compound & symmetry & functional & resistivity × MFP, worst axis [×10⁻¹⁶ Ω m²] & spin polarisation of the current [%] \\
\hline
tetragonal Cr$_{2}$RuTa$_{3}$ & P4/mmm & DFT (r2SCAN) & 17.2 & -21 \\